First-principles data

formula; space group; case; theory; surface energy [J/m^2]
alpha-strontium metasilicate(10-1) slab; -; -; r²SCAN; 0.73
BaAu(100) slab; Pnma, No. 62; Au-terminated, with Ba beneath; r²SCAN; 0.58
Bi6SnTe10(0001) slab; R-3m, No. 166; Te-terminated, with Bi, Te, Bi, Te, Te, Bi, Te and Sn beneath; r2SCAN+rVV10; 0.16
C2N2; Pbca; (001) surface; r²SCAN; 0.04
orthorhombic Mo5TeO16(100) slab; -; -; r²SCAN; 0.56
SrMgTiPt2(100) slab; I-4m2, No. 119; 6.4 Å thick film; SevenNet-l3i5 (machine-learned potential); 0.94
HfSnO4(010) slab; Pmn21, No. 31; -; r²SCAN; 1.50
SrCaBiTaO6(02-21) slab; R3, No. 146; -; r²SCAN; 1.04